hexagonal Ga2S3 (P61), Mg on Ga's site, site 6a at 0.01 0.33 0; r²SCAN with HSE06 band edges; emission FWHM at 300 K for electron capture in charge state 0 0.43 eV